Calculated properties

Q: What does r²SCAN with HSE06 band edges give for ZrSi2 on CdZnTe2(001) (remark: this method failed a lab check: a barrier's change between two contacts on one III–V crystal; this method failed a lab check: a barrier's change between two nitrides or other such compounds on Si or Ge)?
A: The electron barrier is 0.71 eV and the hole barrier is 0.76 eV.

Task: estimate the r²SCAN+U result for Sc2GaTiO5 (space group Cm).
Answer: volume 13.3 Å³/atom

Q: What does r²SCAN+rVV10 give for BaSrMgSbAs (space group Cmc21) (at 600 K)?
A: The lattice thermal conductivity is 1.1 W/(m K), the isotopically pure lattice thermal conductivity is 1.1 W/(m K), the lattice thermal conductivity in 100 nm grains is 0.87 W/(m K), the lattice thermal diffusivity is 0.86 mm²/s, the isochoric heat capacity is 1.24 MJ/(m³ K) and the heat capacity weighted anharmonic linewidth percent of frequency is 3.2.

Task: estimate the r2SCAN result for MgZnS2 (space group Pmc21).
Answer: largest shear thickness coupling k2 3.3 %, largest clamped film e31f 0.37 C/m² and largest harvesting figure 2.0 GPa

Task: estimate the r2SCAN result for Mg3Ir (space group P63cm).
Answer: shear modulus 34.9 GPa, Young's modulus 91.6 GPa, Poisson ratio 0.31, density 6.02 g/cm³, hydrostatic bulk modulus 81.3 GPa and universal anisotropy index 0.23

Q: What does r2SCAN give for ZrNb4Al2C3 (space group R-3m)?
A: The computed band gap is 0.00 eV.

Q: What does r²SCAN+SOC give for electrons in Hf(AsO4)F (space group C2/m)?
A: The Seebeck coefficient at 300 K (doping 1e+18 per cm³) is -582 μV/K, the Seebeck coefficient at 300 K (doping 1e+19 per cm³) is -386 μV/K, the Seebeck coefficient at 300 K (doping 1e+20 per cm³) is -208 μV/K and the Seebeck coefficient at 300 K (doping 1e+21 per cm³) is -74 μV/K.

Task: estimate the r2SCAN result for Ce2PaO6 (space group Immm).
Answer: width of hyperbolic range 0.14 eV and mean interband ε2 from 800 to 2500 nm 0.67

Q: What does r2SCAN give for Pd2Si on GaSb(001)?
A: The interface energy is 0.579 J/m².

Task: estimate the r2SCAN result for Am2O2S (space group P-3m1).
Answer: states at Fermi level with spin-orbit coupling 0.88 per eV per atom

Q: What does r²SCAN+rVV10 give for Tl3InSn3S8 (space group R-3m)?
A: The absorption of a small sphere in water (400 to 700 nm) is 7.9 μm²/μm³ and the absorption of a small sphere in water (700 to 1350 nm) is 4.1 μm²/μm³.

Task: estimate the HSE06 result for Mn2O3F (space group C2).
Answer: sizes of the largest moments within atomic spheres (Mn) 3.35 μB

Q: What does r2SCAN give for YMg5Ir2 (space group Immm)?
A: The permittivity at 633 nm (ε1) is -7.7 and the permittivity at 633 nm (ε2) is 17.

Task: estimate the r2SCAN result for LaGd7Mo12O48 (space group Cm) (remark: the magnetic order is undecided).
Answer: net magnetic moment 0.10 μB/atom

Task: estimate the r2SCAN result for Pb2Cu(AsO4)2 (space group C2/m).
Answer: volume 15.8 Å³/atom

Task: estimate the PBEsol+D3(BJ) result for Mg4TeSeS10 (space group P-1) (at 1 GPa).
Answer: density of states within about 0.4 eV of the Fermi level 0.256 states/eV per atom